First-principles data

Crystal  Space group  Method  Remark  Magnetic moment [μB per formula unit]
monoclinic Hf3ZrN  No. 10  r2SCAN+rVV10  -  0.00
AgRuAu2  I-4m2  r2SCAN  another spin order may be lower  2.22
Cs3AuPbGe3  P21/m  r2SCAN+rVV10  -  0.00
CoPdCu  P4/nmm  r2SCAN  -  2.16
CdFeNb2O7  Ima2  PBE+U  -  0.00
monoclinic CsHf2I9  No. 13  r2SCAN+rVV10  -  0.00
monoclinic Ag2TeS3  No. 9  rev-vdW-DF2  -  0.00
cubic Sn2RuTaO6  No. 225  r2SCAN  another spin order may be lower  1.00